Calculated properties

ordered MgAgGaSe₀.₅S₂.₅ (space group P1) / r2SCAN+D3(BJ) / electron band mass: 0.21 mₑ
BaLiBS₃ (space group P2₁/c) / r²SCAN / electron band mass: 0.80 mₑ
IrSF (space group R3m) / r2SCAN+rVV10 / electron band mass: 2.20 mₑ
margarosanite (PbCa₂Si₃O₉) / r²SCAN / electron band mass: 1.30 mₑ
HfOsIrAl (space group F-43m) / GGA-PBEsol (remark: doubtful: the gap is so narrow that the bands may be inverted) / electron band mass: 0.35 mₑ
BaHTeI (space group P6₃mc) / MS-B86bl / electron band mass: 0.81 mₑ
Al₃P₂As (space group Imm2) / LDA (remark: doubtful) / electron band mass: 0.31 mₑ
silver cyanide (space group R3m), (11-20) in-plane biaxial strain of +0.5% / GLLB-SC (remark: doubtful) / electron band mass: 0.80 mₑ
Zn₂AgCu₃Si₂S₈ (space group C2) / r²SCAN / electron band mass: 0.24 mₑ
ordered LiGe₀.₅Si₀.₅VO₅ (space group Pm) / r²SCAN / electron band mass: 6.10 mₑ
rock-salt manganese(II) oxide / r2SCAN+U / electron band mass: 0.32 mₑ
SrCuCrS3 (space group P21/m) / r²SCAN / electron band mass: 2.80 mₑ
yttrium bromide (space group R-3), ultrathin sheet, 4 layers thick / r2SCAN+D3(BJ) / electron band mass: 1.23 mₑ
Se (space group C2221), -3% uniaxial strain along [010] / r2SCAN+D3(BJ) (remark: doubtful: it relaxed to a cell whose proportions differ from the given one's by over 8%) / electron band mass: 0.59 mₑ
InAl4As4P (space group R3m) / HLE17 / electron band mass: 0.13 mₑ
NbLu₂KO₆ (space group R3) / BLYP (remark: doubtful) / electron band mass: 3.71 mₑ